[r²SCAN] Dy2CoGa8 (P4/mmm): N(EF) = 0.32 per eV per atom
[r2SCAN+rVV10] La4Y3MgTe8 (R-3m, No. 166): N(EF) = 0.63 per eV per atom
[r²SCAN] Ti5RhIr6 (Immm, No. 71): N(EF) = 0.46 per eV per atom
[r²SCAN] Sr2Au7Ga2 (C2/m, No. 12): N(EF) = 0.38 per eV per atom
[r²SCAN] MoFe14Ge (Cmmm, No. 65): N(EF) = 0.62 per eV per atom
[r²SCAN] AuSn2As (R-3m): N(EF) = 0.30 per eV per atom
[r²SCAN] Y4PtAg3 (Pmm2, No. 25): N(EF) = 0.68 per eV per atom
[r²SCAN] Y3RhPd2Sn3 (P-62m, No. 189): N(EF) = 0.38 per eV per atom
[r²SCAN] La2RhGe (P21/m): N(EF) = 0.59 per eV per atom
[r²SCAN] La3Cu2Zn3 (Cmcm, No. 63): N(EF) = 0.71 per eV per atom
[r²SCAN] Ba2Ni2Ge2N (C2/m, No. 12): N(EF) = 0.40 per eV per atom
[r²SCAN] Ca2CuBe2P3 (P63/mmc, No. 194): N(EF) = 0.045 per eV per atom
[r²SCAN] Sc3Ni2In4 (P-6): N(EF) = 0.26 per eV per atom
[r2SCAN+rVV10] AuGeBi (C2, No. 5): N(EF) = 0.13 per eV per atom
[r²SCAN] LaRu2Ga2B (P4/mmm, No. 123): N(EF) = 0.24 per eV per atom
[r²SCAN] TaNiSi (P21/m, No. 11): N(EF) = 0.56 per eV per atom
[r²SCAN] TiWP (P-62m, No. 189): N(EF) = 0.33 per eV per atom
[r²SCAN] Ti4Ni3Ru (P4/mmm, No. 123): N(EF) = 0.78 per eV per atom
[r²SCAN] HfZrMo (I4mm, No. 107): N(EF) = 1.08 per eV per atom
[r²SCAN] ScMgZnAl (F-43m, No. 216): N(EF) = 0.25 per eV per atom
[r²SCAN] ordered BaMg2Sn1.5Ge0.5 (P-4m2, No. 115): N(EF) = 0.27 per eV per atom
[r²SCAN] MgHf2Ti3N6 (C2/m, No. 12): N(EF) = 0.27 per eV per atom
[r²SCAN] Th3Ni5 (P-62m, No. 189): N(EF) = 0.57 per eV per atom
[r²SCAN] TbMo6Se8 Chevrel phase: N(EF) = 0.51 per eV per atom
[r2SCAN+rVV10] La4Sb2Te (I-42d, No. 122): N(EF) = 0.97 per eV per atom
[r²SCAN] Pd2Au6Bi (C2/m, No. 12): N(EF) = 0.32 per eV per atom
[r²SCAN] NiCu14Si (Amm2, No. 38): N(EF) = 0.32 per eV per atom
[r²SCAN] VPt12Zn3 (P4/mmm): N(EF) = 0.82 per eV per atom
[r²SCAN] ZrPt4In (Cmcm): N(EF) = 0.29 per eV per atom
[r²SCAN] Sc4Pd2Pt (R-3m, No. 166): N(EF) = 0.61 per eV per atom
[r²SCAN] Mg2Pd8Te (Immm, No. 71): N(EF) = 0.32 per eV per atom
[r²SCAN] Zn4Ga5Al2 (C2/m, No. 12): N(EF) = 0.34 per eV per atom